| Compound | Space group | System | Method | Remark | Result | experimental value |
|---|---|---|---|---|---|---|
| Pb2Bi2Te2Se3 | P-3m1 | - | r²SCAN+rVV10 | - | E$_{f}$ -0.5 eV/atom | - |
| HfSiO4 | I41/amd | +1.5% uniaxial strain along [110] | HSE06@PBE | - | computed E$_{g}$ 7.4 eV | unstrained HfSiO4 (amorphous): band gap 6.0 eV |
| lead zirconium titanium oxide Pb$_{2}$ZrTiO$_{6}$ | P4mm | Co dopant on a Zr site, in the growth limit that most favours this defect | r²SCAN with HSE06 band edges | further charges may be stable | energy of formation for net charge 0 with the electron chemical potential at the VBM 1.64 eV; energy of formation for net charge -1 with the electron chemical potential at the VBM 2.13 eV; energy of formation for net charge -2 with the electron chemical potential at the VBM 3.84 eV | - |
| Cd$_{2}$SnGeAs$_{4}$ | I$\bar{4}$ | hole-type charge carriers | r²SCAN with spin–orbit coupling | The undoped crystal's own electrons and holes change the coefficient by 10 μV/K or more up to 10¹⁸ per cm³ at 300 K, up to 10¹⁹ at 600 K and up to 10²⁰ at 900 K, and the second set's often at heavier doping and lower temperature too. Those values, of which some even have their sign reversed, hang on the gap, and on giving electrons and holes the same relaxation time. r2SCAN usually makes a gap too narrow. HSE06 gives these bands a gap of 0.39 eV | Seebeck coefficient at room temperature and a carrier concentration of 1e+18 cm⁻³ 128 μV K⁻¹; Seebeck coefficient at room temperature and a carrier concentration of 1e+19 cm⁻³ 201 μV K⁻¹; Seebeck coefficient at room temperature and a carrier concentration of 1e+20 cm⁻³ 101 μV K⁻¹; Seebeck coefficient at room temperature and a carrier concentration of 1e+21 cm⁻³ 40 μV K⁻¹ | - |
| cubic TiN(100)/cubic SrO(100) stack | - | - | r²SCAN+rVV10 | this method failed a lab check: work of separation | work per unit area to separate the interface into two free surfaces 0.752 J/m² | - |
| body-centered cubic V(110)/B3 AlSb(110) stack | - | - | r²SCAN+rVV10 | - | smallest cross-interface atomic separation 2.48 Å; interfacial dipole 0.883 eV | - |
| Ba$_{3}$O$_{2}$Br$_{2}$ | C2/m | - | r²SCAN+rVV10 | - | E$_{f}$ -2.7 eV/atom | - |
| kesterite-type Ag$_{2}$ZnGeSe$_{4}$ | - | - | r2SCAN | - | wavenumber shift per unit pressure of the highest-lying mode 5.8 cm-1/GPa; −d ln ω$_{max}$/d ln V 1.25; minimum mode Grüneisen parameter for frequencies at or above 50 cm-1 -0.1; K$_{0}$ 56 GPa | - |
| La4CoIr | Cmmm | - | r2SCAN | - | real part of the dielectric function at 633 nm -7.1; dielectric loss factor ε″ at 633 nm wavelength 20 | - |
| SnTa$_{2}$MoSe$_{3}$S$_{3}$ | P6$_{3}$ | - | r2SCAN | - | electronic part of the relative permittivity (ε$_{el}$) 13.15; min. optical phonon freq. 28 cm⁻¹; maximum zone-center phonon frequency with LO-TO splitting 380 cm⁻¹; maximum principal refractive index n$_{max}$ 3.83; average Born effective charge of Mo -3.08 e | - |
| calcium platinum oxide Ca$_{2}$Pt$_{3}$O$_{8}$ | R$\bar{3}$m | - | r2SCAN | - | bandgap pressure coefficient α$_{P}$ -0.1 meV/GPa; computed derivative of the band gap with respect to ln V 0.01 eV; computed a$_{V}$ (lowest direct gap) -0.41 eV; modulus of hydrostatic compression 130 GPa | - |
| MgCO3 | P321 | at 600 K | r2SCAN | - | phonon frequency below which 50% of the heat is carried for a grain size of 100 nm 135 cm⁻¹; phonon frequency below which 90% of the heat is carried for a grain size of 100 nm 268 cm⁻¹ | - |
| mercury zinc telluride HgZnTe$_{2}$ | I$\bar{4}$2d | - | PBEsol | - | lowest ω$_{opt}$(Γ) (< 0 if imaginary) 27.84 cm⁻¹; mean κ$_{lat}$ (T = 300 K) 2.021 W m-1 K-1; κ$_{L}$ perpendicular to c at room temperature 1.996 W m-1 K-1; average lattice thermal conductivity of the isotopically pure crystal at room temperature 2.032 W m-1 K-1 | - |
| 3C-Ag(100)/tetragonal BPO$_{4}$(100) stack | - | - | r²SCAN+rVV10 | - | smallest cross-interface atomic separation 2.57 Å; interfacial dipole 0.419 eV | - |
| zinc indium tin oxide ZnIn$_{2}$SnO$_{6}$ | Ibca | - | r2SCAN | - | crystallographic density D$_{x}$ 6.84 g/cm^3; energy relative to competing phases 30 meV/atom; energy of cohesion 4.44 eV/atom | - |
| Al$_{2}$B$_{3}$As$_{3}$Sb$_{2}$ | Imm2 | under an applied pressure of 4 GPa | optB88-vdW | - | density of states N(E) averaged over approximately E$_{F}$ ± 0.2 eV 0.092 states/eV per atom | - |
| CaNi2Fe(PO4)3 | Imma | - | r²SCAN+U and PBEsol+U | - | centre of the most intense infrared absorption band 878 cm⁻¹; maximum IR mode intensity 2150 km/mol; total intensity of the IR-active modes 14316 km/mol; highest polar LO phonon frequency 1168 cm⁻¹ | - |
| GeV$_{2}$F$_{12}$ | R$\bar{3}$ | - | r²SCAN+U+rVV10 | - | exfoliation energy (E$_{exf}$) 14.8 meV/Å² | - |
| Sc-Ni-Rh compound Sc$_{8}$Ni$_{2}$Rh | C2/m | - | r2SCAN | - | bulk elastic modulus 83 GPa | - |
| Rb$_{2}$SiP$_{2}$ | Ibam | - | r²SCAN+rVV10 | - | κ$_{L}$ along a at room temperature (BTE, r2SCAN) 1.31 W m-1 K-1; phonon thermal conductivity along b at room temperature from r²SCAN Boltzmann transport calculations 0.96 W m-1 K-1; lattice thermal conductivity along [001] at room temperature obtained by solving the BTE with r2SCAN force constants 4.88 W m-1 K-1; MFP below which phonons contribute 50% of κ$_{lat}$ at room temperature (r²SCAN, BTE) 12.2 nm; r2SCAN-BTE orientationally averaged lattice thermal conductivity at room temperature in the isotopically pure limit 2.40 W m-1 K-1; τ$_{4ph}$⁻¹/τ$_{tot}$⁻¹ for heat-carrying modes (r2SCAN-BTE, T = 300 K) 9.3 % | - |
| MgRuSi4 | I4/mcm | - | r2SCAN | - | mean imaginary dielectric constant ε₂ due to interband transitions at wavelengths of 800 to 2500 nm 15 | - |
| Pt-Pd-Li-Cu compound Pt$_{4}$Pd$_{6}$LiCu | I4/mmm | - | r2SCAN | - | density of states N(E) averaged over approximately E$_{F}$ ± 0.4 eV 1.208 states/eV per atom; highest zone-center phonon frequency of the computed cell 409.4 cm⁻¹; ΔE$_{mix}$ vs. P4/mmm Pt$_{2}$Pd$_{3}$Cu and P4/mmm Pt$_{2}$Pd$_{3}$Li -9.870 meV/atom | - |
| chalcopyrite MgSiP$_{2}$ | - | Li dopant on a Mg site | DD-RSH-CAM | further charges may be stable | acceptor ionization energy (-1/0) 0.48 eV; E$_{c}$ − ε(-1/0) 1.70 eV | - |
| C6H5O7PSSn2 | P-1 | - | r²SCAN+rVV10 | - | bandgap pressure coefficient α$_{P}$ -230 meV/GPa; computed derivative of the band gap with respect to ln V 3.44 eV; computed a$_{V}$ (lowest direct gap) 2.75 eV; modulus of hydrostatic compression 15.0 GPa | - |
| KMgH9C2O10 | P-1 | electrons | HSE06 with spin–orbit coupling | - | Seebeck coefficient at 900 K and a carrier concentration of 1e+18 cm⁻³ -569 μV K⁻¹; Seebeck coefficient at 900 K and a carrier concentration of 1e+19 cm⁻³ -372 μV K⁻¹; Seebeck coefficient at 900 K and a carrier concentration of 1e+20 cm⁻³ -185 μV K⁻¹ | - |
| strontium calcium iridium nitride SrCaIr$_{2}$N$_{2}$ | P$\bar{4}$m2 | - | r2SCAN | - | average volume per atom 18 Å3/atom | - |
| TaW$_{4}$S$_{8}$Se$_{2}$ | Cm | 2D sheet, number of layers: 1 | rVV10 | - | cleaving energy 0.5 J/m² | - |
| SrBe$_{2}$AsP | I4mm | - | r2SCAN | - | electron mass m* in the basal (ab) plane 0.43 m_0; effective mass of electrons along the crystallographic c axis 2.3 m_0 | - |
| lithium manganese oxide Li$_{4}$MnO$_{4}$ | P$\bar{1}$ | - | HSE06 | - | computed minimum direct band gap 2.40 eV | - |
| Sr-Au-In compound SrAu$_{10}$In$_{2}$ | Fmmm | - | r2SCAN | - | average volume per atom 20 Å3/atom | - |
| Ca$_{3}$Te$_{2}$S | P$\bar{3}$m1 | calculated at 600 K | r²SCAN+rVV10 | - | median mean free path of heat-carrying phonons 15 nm; median speed of heat-carrying phonons 2.1 km/s; median heat-carrier lifetime 6.9 ps | - |
| Zn-Ga-Al compound Zn$_{2}$Ga$_{6}$Al$_{3}$ | R$\bar{3}$m | - | r2SCAN | - | unscreened Drude plasma frequency ħω_p 9.38 eV; lowest principal unscreened plasma frequency 7.58 eV; lowest plasmon energy ħω_pl 14.07 eV; Q$_{LSP}$ (−ε′/ε″) at 633 nm 2.4; solar energy absorption of an opaque layer 10 %; luminous transmittance T$_{lum}$ for a 10 nm thin film 8 % | - |